Simulation summary

| formula | symmetry | theory | result |
|---|---|---|---|
| MgLa₂TiO₆ | R3̄, #148 | r2SCAN | unit-cell volume (hexagonal axes) 363.9 Å³; number of formula units Z 3 |
| Li₃Y₃PuSe₈ | R3̄m, #166 | r2SCAN+rVV10 | unit-cell volume (hexagonal axes) 1100 Å³; number of formula units Z 3 |
| Ag₃Zn₃Sn₂ | Pmm2, #25 | r2SCAN | unit-cell volume (8 atoms) 149.7 Å³ |
| rhombohedral Lu₆UO₁₂ | - | r2SCAN | unit-cell volume (hexagonal axes, Z = 3) 760.4 Å³; volume per atom 13.34 Å³ |
| KLi₂AsBr₆ | R3̄, #148 | r2SCAN+rVV10 | unit-cell volume (hexagonal axes) 894.0 Å³; number of atoms in the cell 30 |
| C₁₈H₁₆N₂O₄ | P1̄, #2 | r2SCAN+rVV10 | unit-cell volume (40 atoms) 365.6 Å³ |
| TiW₄Mn₅ | Cmmm, #65 | r2SCAN | unit-cell volume 309.4 Å³; number of formula units Z 2 |
| KRhI4 | P2/c | r2SCAN+rVV10 | unit-cell volume 451.6 Å³; number of atoms in the cell 12; volume per atom 37.63 Å³ |
| 4H-BaMnO₃ | P6₃/mmc, #194 | r2SCAN | unit-cell volume (Z = 4) 253.0 Å³; volume per atom 12.65 Å³ |
| Sr₂MgNiIn₆ | P3̄m1, #164 | SevenNet-0 (machine-learned potential) | unit-cell volume (Z = 1) 264.3 Å³; volume per atom 26.43 Å³ |
| Ca₂Y₄HfTiP₈ | C2/m, #12 | GAM | unit-cell volume 677.9 Å³; number of atoms in the cell 32; volume per atom 21.19 Å³ |
| MgHg₂ZnS₄ | R3m, #160 | PBEsol | unit-cell volume (hexagonal axes) 552.4 Å³; number of formula units Z 3 |